First-principles data

1. monoclinic Ga2S3 (Cc): HSE06 hybrid DFT theoretical energy gap 2.95 eV [observed: band gap = 2.8 eV]
2. C6H5IN2O2 (P-1): r²SCAN+rVV10 C44 20.2 GPa, C55 11.2 GPa, C66 7.7 GPa, C14 -2.7 GPa, C15 -0.6 GPa, C16 -3.5 GPa
3. GaZnTi2 (Fm-3m): r2SCAN meta-GGA reflectance trough wavelength 420 nm, R at the reflectance dip 44 %
4. GaZnAg(11-20) surface (P3m1), 8.8 Å film: r2SCAN meta-GGA work function φ 4.32 eV